First-principles data

Sn2GeTeSe3 (space group P1), P1 order with 46% unlike pairs
functional: HSE06
remark: doubtful: it includes the strain energy of another functional's geometry
configurational energy (Cm ordering taken as zero): -11.19 meV/atom